CeSi<sub>5</sub> [Immm] | r²SCAN | average Bader volume per Ce atom: 19.1 Å^3 | average Bader volume per Si atom: 17.2 Å^3
La<sub>2</sub>Rh<sub>4</sub>GaGe<sub>3</sub> [P-4m2] | r²SCAN | average Bader volume per La atom: 20.8 Å^3 | average Bader volume per Rh atom: 20.1 Å^3 | average Bader volume per Ga atom: 14.6 Å^3 | average Bader volume per Ge atom: 16.5 Å^3
ZnInGa<sub>2</sub> [P2<sub>1</sub>/m] | r²SCAN | average Bader volume per Zn atom: 16.3 Å^3 | average Bader volume per In atom: 22.5 Å^3 | average Bader volume per Ga atom: 19.5 Å^3
BaV<sub>2</sub>O<sub>6</sub> (barium metavanadate) [C2/m] | r²SCAN | average Bader volume per Ba atom: 25.1 Å^3 | average Bader volume per V atom: 7.2 Å^3 | average Bader volume per O atom: 18.0 Å^3
PbMnO<sub>3</sub> (lead manganite) [P2/c] | r2SCAN+U+rVV10 | average Bader volume per Pb atom: 25.2 Å^3 | average Bader volume per Mn atom: 7.2 Å^3 | average Bader volume per O atom: 13.6 Å^3
NaOH (sodium hydroxide) [P2<sub>1</sub>/m] | r2SCAN+rVV10 | average Bader volume per Na atom: 8.2 Å^3 | average Bader volume per O atom: 18.3 Å^3 | average Bader volume per H atom: 2.5 Å^3
ZrPtAuIn [F-43m] | r²SCAN | average Bader volume per Zr atom: 13.4 Å^3 | average Bader volume per Pt atom: 23.2 Å^3 | average Bader volume per Au atom: 21.8 Å^3 | average Bader volume per In atom: 16.4 Å^3
Mn2FeMoO6 [P1] | r2SCAN+U | average Bader volume per Mn atom: 9.9 Å^3 | average Bader volume per Fe atom: 7.9 Å^3 | average Bader volume per Mo atom: 9.4 Å^3 | average Bader volume per O atom: 12.2 Å^3
Na2NiIO6 [C2/m] | r²SCAN | average Bader volume per Na atom: 7.7 Å^3 | average Bader volume per Ni atom: 8.1 Å^3 | average Bader volume per I atom: 8.2 Å^3 | average Bader volume per O atom: 12.9 Å^3
Fe<sub>3</sub>Sn<sub>7</sub> [Im-3m] | r²SCAN | average Bader volume per Fe atom: 14.5 Å^3 | average Bader volume per Sn atom: 23.8 Å^3
FeCo<sub>3</sub> [P2<sub>1</sub>/m] | r²SCAN | average Bader volume per Fe atom: 10.9 Å^3 | average Bader volume per Co atom: 11.3 Å^3
Tl<sub>2</sub>GeF<sub>4</sub> [Fmm2] | r²SCAN | average Bader volume per Tl atom: 31.0 Å^3 | average Bader volume per Ge atom: 19.5 Å^3 | average Bader volume per F atom: 15.8 Å^3
Y<sub>3</sub>RhIn<sub>3</sub>Ge<sub>2</sub> [P-62m] | r²SCAN | average Bader volume per Y atom: 16.6 Å^3 | average Bader volume per Rh atom: 23.3 Å^3 | average Bader volume per In atom: 22.4 Å^3 | average Bader volume per Ge atom: 28.3 Å^3
La2Ir3PtSi4 [P-4m2] | r²SCAN | average Bader volume per La atom: 19.4 Å^3 | average Bader volume per Ir atom: 23.1 Å^3 | average Bader volume per Pt atom: 21.5 Å^3 | average Bader volume per Si atom: 12.0 Å^3
GaZrMoO6 [P42nm] | r2SCAN+U | average Bader volume per Ga atom: 7.1 Å^3 | average Bader volume per Zr atom: 10.0 Å^3 | average Bader volume per Mo atom: 9.4 Å^3 | average Bader volume per O atom: 12.6 Å^3
ordered RhGe<sub>0.5</sub>Si<sub>0.5</sub> [P2<sub>1</sub>/m] | r²SCAN | average Bader volume per Rh atom: 16.6 Å^3 | average Bader volume per Ge atom: 13.5 Å^3 | average Bader volume per Si atom: 10.8 Å^3
Y<sub>4</sub>Ru<sub>3</sub> [I-43m] | r²SCAN | average Bader volume per Y atom: 16.5 Å^3 | average Bader volume per Ru atom: 28.8 Å^3
η2-CuAl [C2/m] | r²SCAN | average Bader volume per Cu atom: 18.3 Å^3 | average Bader volume per Al atom: 9.0 Å^3
RbCeAuS3 [Cmcm] | r2SCAN+rVV10 | average Bader volume per Rb atom: 26.8 Å^3 | average Bader volume per Ce atom: 18.2 Å^3 | average Bader volume per Au atom: 22.6 Å^3 | average Bader volume per S atom: 28.8 Å^3
Zr<sub>4</sub>BiSb [I4mm] | r²SCAN | average Bader volume per Zr atom: 18.6 Å^3 | average Bader volume per Bi atom: 33.2 Å^3 | average Bader volume per Sb atom: 32.0 Å^3
AgIn [C2/m] | r²SCAN | average Bader volume per Ag atom: 20.1 Å^3 | average Bader volume per In atom: 21.6 Å^3
SrCaAg2Sb2 [P-3m1] | r2SCAN+rVV10 | average Bader volume per Sr atom: 20.2 Å^3 | average Bader volume per Ca atom: 14.6 Å^3 | average Bader volume per Ag atom: 25.1 Å^3 | average Bader volume per Sb atom: 37.2 Å^3
NiTi<sub>2</sub>O<sub>5</sub> [Cmcm] | r2SCAN+U | average Bader volume per Ni atom: 9.4 Å^3 | average Bader volume per Ti atom: 7.0 Å^3 | average Bader volume per O atom: 13.4 Å^3
Th<sub>6</sub>TcIn<sub>2</sub> [P-62m] | r²SCAN | average Bader volume per Th atom: 29.2 Å^3 | average Bader volume per Tc atom: 24.5 Å^3 | average Bader volume per In atom: 30.9 Å^3
C<sub>15</sub>H<sub>13</sub>Cl<sub>2</sub>CoN<sub>5</sub>S [P-1] | r2SCAN+rVV10 | average Bader volume per Co atom: 12.0 Å^3 | average Bader volume per C atom: 10.8 Å^3 | average Bader volume per N atom: 13.0 Å^3 | average Bader volume per H atom: 6.3 Å^3 | average Bader volume per S atom: 28.1 Å^3 | average Bader volume per Cl atom: 33.7 Å^3
Cu<sub>2</sub>MnTi<sub>3</sub>Se<sub>8</sub> [R-3m] | r²SCAN | average Bader volume per Cu atom: 14.9 Å^3 | average Bader volume per Mn atom: 11.4 Å^3 | average Bader volume per Ti atom: 9.9 Å^3 | average Bader volume per Se atom: 27.7 Å^3
Co<sub>2</sub>FeGe [P4/mmm] | r²SCAN | average Bader volume per Co atom: 11.4 Å^3 | average Bader volume per Fe atom: 10.6 Å^3 | average Bader volume per Ge atom: 13.3 Å^3
LaPd<sub>2</sub>Ag [Pmmn] | r²SCAN | average Bader volume per La atom: 20.8 Å^3 | average Bader volume per Pd atom: 20.8 Å^3 | average Bader volume per Ag atom: 19.9 Å^3
Ti₂VGaC [P4/mmm, no. 123] | r²SCAN | average Bader volume per Ti atom: 10.5 Å^3 | average Bader volume per V atom: 11.9 Å^3 | average Bader volume per Ga atom: 23.1 Å^3 | average Bader volume per C atom: 12.8 Å^3
Li<sub>3</sub>SbS<sub>4</sub> (lithium thioantimonate) [Pmn2<sub>1</sub>] | r²SCAN | average Bader volume per Li atom: 3.7 Å^3 | average Bader volume per Sb atom: 18.9 Å^3 | average Bader volume per S atom: 36.4 Å^3
HfCr<sub>3</sub>Pt<sub>12</sub> [P4/mmm] | r²SCAN | average Bader volume per Hf atom: 11.1 Å^3 | average Bader volume per Cr atom: 9.6 Å^3 | average Bader volume per Pt atom: 16.9 Å^3
Ba<sub>2</sub>Mn(HPO<sub>4</sub>)<sub>2</sub>(H<sub>2</sub>PO<sub>4</sub>)<sub>2</sub> [P2<sub>1</sub>/c] | r2SCAN+U | average Bader volume per Ba atom: 24.1 Å^3 | average Bader volume per Mn atom: 10.3 Å^3 | average Bader volume per H atom: 1.3 Å^3 | average Bader volume per P atom: 2.8 Å^3 | average Bader volume per O atom: 15.7 Å^3